Simulation summary

Compound; Symmetry; System; Method; Remark; Result
TiZrY; Pmmn; -; r2SCAN meta-GGA; -; "average atomic basin volume of yttrium from Bader analysis 21.1 Å³; average atomic basin volume of zirconium from Bader analysis 32.8 Å³; average atomic basin volume of titanium from Bader analysis 18.5 Å³"
Ga₆Mg₂La; P6/mmm; -; r2SCAN meta-GGA; -; "ω_p 3.77 eV; rms band velocity at the Fermi level 5.70 ×10⁵ m/s; bulk resistivity × electron mean free path 20.6 ×10⁻¹⁶ Ω m²; minimum plasma frequency 2.86 eV; largest principal value of ω_p 5.12 eV; ρ × λ (best axis) 11.4 ×10⁻¹⁶ Ω m²"
ZnAu₆Ca; P4/mmm; -; r2SCAN meta-GGA; -; "ε_2^inter(3 eV) 7.3; ε_2^inter(5 eV) 5.2"
CaBa₂S₃; P3̄m1; hole carriers; HSE06+SOC; -; "300 K Seebeck coefficient when doped to 1e+18 carriers per cubic centimeter 510 μV/K; 300 K Seebeck coefficient when doped to 1e+19 carriers per cubic centimeter 320 μV/K; 300 K Seebeck coefficient when doped to 1e+20 carriers per cubic centimeter 168 μV/K; 300 K Seebeck coefficient when doped to 1e+21 carriers per cubic centimeter 69 μV/K"
NH₄CsBr₂; I4₁/amd; -; r2SCAN meta-GGA; -; "energy above the hull (EAH) 30 meV per atom; E_coh per atom 3.09 eV atom⁻¹; volumetric mass density 2.90 g/cm3"
BeSi₂O₅; Pmmn; -; HSE06 hybrid DFT; -; "HSE06 Young's modulus 339 GPa; elastic shear modulus μ at the HSE06 level 137 GPa; B (HSE06) 215 GPa; specific stiffness (E/ρ) 89.9 GPa cm³/g"
AlV₃; P4/mmm; -; WC; without LO-TO splitting; maximum zone-center phonon frequency (no LO-TO splitting) 333 cm⁻¹
SrSn2; R-3m; -; r2SCAN meta-GGA; -; "spectral width of the hyperbolic regime 0.07 eV; mean interband ε″ (800–2500 nm) 4.0"